Formula & Space group & Functional & Long-wavelength refractive index n∞ averaged over polarisation directions & Linear birefringence (e-ray index minus o-ray index) \\
\hline
tetragonal YGe2TaO8 & I-4m2, tetragonal & PBEsol & 2.126 & 0.147 \\